| Formula | Space group | Theory | Remark | Result |
|---|---|---|---|---|
| Nb4Ge3 | I4/mmm, tetragonal | PBEsol | - | unit-cell volume (14 atoms) 231.0 Å³ |
| RbLi2BiBr3Cl3 | P1, triclinic | r2SCAN | - | unit-cell volume (Z = 1) 323.3 Å³ |
| NiAl5 | P-3m1 | r2SCAN | - | unit cell volume 88.17 Å³; number of formula units Z 1; volume per atom 14.69 Å³ |
| NaLiI6O16 | P-4 | AM05 | - | cell volume 369.8 Å³; number of formula units Z 1 |
| TaV3Ru4 | Im-3m, cubic | r2SCAN | - | unit-cell volume 226.2 Å³; number of atoms in the cell 16 |
| SrSeO3 | P2_1/m, monoclinic | r2SCAN+rVV10 | - | conventional cell volume 149.8 Å³; number of formula units Z 2; volume per atom 14.98 Å³ |
| Mn3Sn | Pm-3m | TM | not the ground state | unit cell volume 55.05 Å³; number of atoms in the cell 4 |
| TaSe4 | P4/mcc | vdW-DF-C09 | - | volume of the unit cell 222.8 Å³; number of atoms in the cell 10 |
| Ir2Pt | I4/mmm | optB88-vdW | - | cell volume V 90.23 Å³; number of formula units Z 2 |
| KYSiS4 | P2_1, monoclinic | r2SCAN | - | volume of the conventional unit cell 347.1 Å³; number of atoms in the cell 14 |
| NdNi2Bi2 | P4/nmm, tetragonal | PBE | - | unit cell volume 220.3 Å³; number of atoms in the cell 10 |
| rutile VO2 | P42/mnm | SevenNet-l3i5 (machine-learned potential) | doubtful: it relaxed to a cell whose proportions differ from the given one's by over 8% | unit cell volume (6 atoms) 61.86 Å³; volume per atom 10.31 Å³ |
| HfZrO4 | P2_1/c, monoclinic | MACE-MPA-0 (machine-learned potential) | - | volume of the conventional unit cell 156.4 Å³; number of atoms in the cell 12 |
| NbCu2Al | P6_3/mmc, hexagonal | r2SCAN | - | unit cell volume 113.5 Å³; number of formula units Z 2; volume per atom 14.19 Å³ |
| NaRu(OH)6 | R-3, rhombohedral | r2SCAN+rVV10 | - | cell volume (hexagonal axes, 168 atoms) 1440 Å³; volume per atom 8.570 Å³ |
| BaF | R-3m, rhombohedral | r2SCAN | - | unit cell volume (hexagonal axes, Z = 6) 363.4 Å³ |
| In2TaF8 | P-1, triclinic | r2SCAN+rVV10 | - | volume of the conventional unit cell (11 atoms) 172.7 Å³; volume per atom 15.70 Å³ |
| Rh2Zn4GeSi | P-6m2, hexagonal | PET-OMat-S (machine-learned potential) | - | conventional cell volume 122.5 Å³; number of atoms in the cell 8 |
| BaFCl | P4/nmm, tetragonal | PBEsol+D3 | - | cell volume 133.9 Å³; number of formula units Z 2 |
| YGeSb | Cmcm, orthorhombic | r2SCAN | - | cell volume 290.2 Å³; number of formula units Z 4; volume per atom 24.18 Å³ |
| AlB2-type TaB2 | - | optB86b-vdW | - | unit cell volume (Z = 1) 27.51 Å³; volume per atom 9.170 Å³ |
| TbPt2Si2 | I4/mmm | r2SCAN | - | cell volume V (Z = 2) 171.1 Å³; volume per atom 17.11 Å³ |
| SrRh2Ge2 | I4/mmm | r2SCAN | - | volume of the unit cell (Z = 2) 190.7 Å³ |
| Rb2WCl6 | Fm-3m, cubic | PBE | - | unit-cell volume (Z = 4) 1061 Å³ |